DFT results

1. Ca2TiMoO6 (P-1, triclinic): r2SCAN+U rms displacement at 298 K (Ca, a) 0.081 Å, rms displacement at 298 K (Ca, b) 0.079 Å, rms displacement at 298 K (Ca, c) 0.086 Å, rms displacement at 298 K (Ti, a) 0.063 Å, rms displacement at 298 K (Ti, b) 0.061 Å, rms displacement at 298 K (Ti, c) 0.072 Å
2. delafossite cuprous ferrite: r2SCAN+U rms displacement at 298 K (Cu, c) 0.064 Å, rms displacement at 298 K (Cu, perpendicular to c) 0.129 Å, rms displacement at 298 K (Fe, c) 0.086 Å, rms displacement at 298 K (Fe, perpendicular to c) 0.066 Å, rms displacement at 298 K (O, c) 0.068 Å, rms displacement at 298 K (O, perpendicular to c) 0.079 Å
3. dysprosium(III) sulfide (Pnma, orthorhombic): DFT (r2SCAN) rms displacement at 298 K (Dy, a) 0.077 Å, rms displacement at 298 K (Dy, b) 0.071 Å, rms displacement at 298 K (Dy, c) 0.086 Å, rms displacement at 298 K (S, a) 0.079 Å, rms displacement at 298 K (S, b) 0.081 Å, rms displacement at 298 K (S, c) 0.084 Å
4. strontium zinc oxysulfide (Cmc21, orthorhombic): DFT (r2SCAN) rms displacement at 298 K (O, a) 0.098 Å, rms displacement at 298 K (O, b) 0.094 Å, rms displacement at 298 K (O, c) 0.092 Å, rms displacement at 298 K (S, a) 0.087 Å, rms displacement at 298 K (S, b) 0.098 Å, rms displacement at 298 K (S, c) 0.090 Å
5. Nd3TaO7 (C2221, orthorhombic): DFT (r2SCAN) rms displacement at 298 K (Nd, a) 0.078 Å, rms displacement at 298 K (Nd, b) 0.069 Å, rms displacement at 298 K (Nd, c) 0.065 Å, rms displacement at 298 K (Ta, a) 0.067 Å, rms displacement at 298 K (Ta, b) 0.056 Å, rms displacement at 298 K (Ta, c) 0.058 Å
6. ordered Hf0.5Zr0.5O2 (P-1, triclinic): DFT (r2SCAN) rms displacement at 298 K (Hf, a) 0.054 Å, rms displacement at 298 K (Hf, b) 0.052 Å, rms displacement at 298 K (Hf, c) 0.053 Å, rms displacement at 298 K (Zr, a) 0.055 Å, rms displacement at 298 K (Zr, b) 0.053 Å, rms displacement at 298 K (Zr, c) 0.054 Å
7. ordered BaSe0.5S0.5 (Pmmn, orthorhombic): r2SCAN+rVV10 rms displacement at 298 K (S, a) 0.103 Å, rms displacement at 298 K (S, b) 0.111 Å, rms displacement at 298 K (S, c) 0.105 Å
8. Nd2O2(O2) (C2/m, monoclinic): DFT (r2SCAN) rms displacement at 298 K (Nd, a) 0.065 Å, rms displacement at 298 K (Nd, b) 0.065 Å, rms displacement at 298 K (Nd, c) 0.065 Å, rms displacement at 298 K (O, a) 0.080 Å, rms displacement at 298 K (O, b) 0.082 Å, rms displacement at 298 K (O, c) 0.081 Å
9. Ba2SiSe4 (P21/m): r2SCAN+rVV10 rms displacement at 298 K (Se, a) 0.123 Å, rms displacement at 298 K (Se, b) 0.131 Å, rms displacement at 298 K (Se, c) 0.114 Å
10. BaCaCuO3 (C2/m, monoclinic): DFT (r2SCAN) rms displacement at 298 K (Ba, a) 0.073 Å, rms displacement at 298 K (Ba, b) 0.081 Å, rms displacement at 298 K (Ba, c) 0.080 Å, rms displacement at 298 K (Ca, a) 0.076 Å, rms displacement at 298 K (Ca, b) 0.088 Å, rms displacement at 298 K (Ca, c) 0.081 Å
11. BaZnOSe (Cmcm): DFT (r2SCAN) rms displacement at 298 K (O, a) 0.135 Å, rms displacement at 298 K (O, b) 0.120 Å, rms displacement at 298 K (O, c) 0.115 Å, rms displacement at 298 K (Se, a) 0.082 Å, rms displacement at 298 K (Se, b) 0.093 Å, rms displacement at 298 K (Se, c) 0.108 Å
12. RbLa2NbO6 (C2/m): DFT (r2SCAN) rms displacement at 298 K (Rb, a) 0.092 Å, rms displacement at 298 K (Rb, b) 0.098 Å, rms displacement at 298 K (Rb, c) 0.116 Å, rms displacement at 298 K (La, a) 0.073 Å, rms displacement at 298 K (La, b) 0.070 Å, rms displacement at 298 K (La, c) 0.074 Å
13. SrCaB5O9Cl·H2O (P1, triclinic): DFT (r2SCAN) rms displacement at 298 K (O, a) 0.075 Å, rms displacement at 298 K (O, b) 0.095 Å, rms displacement at 298 K (O, c) 0.094 Å, rms displacement at 298 K (Cl, a) 0.146 Å, rms displacement at 298 K (Cl, b) 0.124 Å, rms displacement at 298 K (Cl, c) 0.116 Å
14. AgMg2AlS4 (I-42m, tetragonal): DFT (r2SCAN) rms displacement at 298 K (Ag, c) 0.172 Å, rms displacement at 298 K (Ag, perpendicular to c) 0.149 Å, rms displacement at 298 K (Mg, c) 0.117 Å, rms displacement at 298 K (Mg, perpendicular to c) 0.112 Å, rms displacement at 298 K (Al, c) 0.096 Å, rms displacement at 298 K (Al, perpendicular to c) 0.099 Å
15. CrNb4S8 (P63/mmc, hexagonal): DFT (r2SCAN) rms displacement at 298 K (Cr, c) 0.062 Å, rms displacement at 298 K (Cr, perpendicular to c) 0.071 Å, rms displacement at 298 K (Nb, c) 0.065 Å, rms displacement at 298 K (Nb, perpendicular to c) 0.059 Å, rms displacement at 298 K (S, c) 0.071 Å, rms displacement at 298 K (S, perpendicular to c) 0.070 Å
16. SnV3O8 (P1, triclinic): r2SCAN+U rms displacement at 298 K (Sn, a) 0.057 Å, rms displacement at 298 K (Sn, b) 0.055 Å, rms displacement at 298 K (Sn, c) 0.057 Å, rms displacement at 298 K (V, a) 0.059 Å, rms displacement at 298 K (V, b) 0.055 Å, rms displacement at 298 K (V, c) 0.059 Å
17. ordered ZnGe0.5Si0.5N2 (I-4, tetragonal): DFT (r2SCAN) rms displacement at 298 K (Zn, c) 0.072 Å, rms displacement at 298 K (Zn, perpendicular to c) 0.066 Å, rms displacement at 298 K (Ge, c) 0.053 Å, rms displacement at 298 K (Ge, perpendicular to c) 0.053 Å, rms displacement at 298 K (Si, c) 0.053 Å, rms displacement at 298 K (Si, perpendicular to c) 0.053 Å
18. CrV2MoO6 (R3, rhombohedral): r2SCAN+U rms displacement at 298 K (Cr, c) 0.057 Å, rms displacement at 298 K (Cr, perpendicular to c) 0.055 Å, rms displacement at 298 K (V, c) 0.060 Å, rms displacement at 298 K (V, perpendicular to c) 0.058 Å, rms displacement at 298 K (Mo, c) 0.056 Å, rms displacement at 298 K (Mo, perpendicular to c) 0.054 Å
19. Ba3SnP3 (P21/c): r2SCAN+rVV10 rms displacement at 298 K (P, a) 0.124 Å, rms displacement at 298 K (P, b) 0.116 Å, rms displacement at 298 K (P, c) 0.105 Å
20. Ag2AuAlF6 (C2/m, monoclinic): DFT (r2SCAN) rms displacement at 298 K (Ag, a) 0.113 Å, rms displacement at 298 K (Ag, b) 0.144 Å, rms displacement at 298 K (Ag, c) 0.129 Å, rms displacement at 298 K (Au, a) 0.095 Å, rms displacement at 298 K (Au, b) 0.139 Å, rms displacement at 298 K (Au, c) 0.103 Å
21. orthorhombic calcium fluoride: DFT (r2SCAN) rms displacement at 298 K (Ca, a) 0.086 Å, rms displacement at 298 K (Ca, b) 0.089 Å, rms displacement at 298 K (Ca, c) 0.087 Å, rms displacement at 298 K (F, a) 0.101 Å, rms displacement at 298 K (F, b) 0.105 Å, rms displacement at 298 K (F, c) 0.100 Å
22. Na2PdF4 (P21/c): DFT (r2SCAN) rms displacement at 298 K (Na, a) 0.124 Å, rms displacement at 298 K (Na, b) 0.122 Å, rms displacement at 298 K (Na, c) 0.140 Å, rms displacement at 298 K (Pd, a) 0.107 Å, rms displacement at 298 K (Pd, b) 0.092 Å, rms displacement at 298 K (Pd, c) 0.102 Å
23. tetragonal Cu3AsS4: DFT (r2SCAN) rms displacement at 298 K (Cu, c) 0.119 Å, rms displacement at 298 K (Cu, perpendicular to c) 0.120 Å, rms displacement at 298 K (As, c) 0.082 Å, rms displacement at 298 K (As, perpendicular to c) 0.083 Å, rms displacement at 298 K (S, c) 0.095 Å, rms displacement at 298 K (S, perpendicular to c) 0.094 Å
24. Gd3NbO7 (C2221): DFT (r2SCAN) rms displacement at 298 K (O, a) 0.106 Å, rms displacement at 298 K (O, b) 0.088 Å, rms displacement at 298 K (O, c) 0.082 Å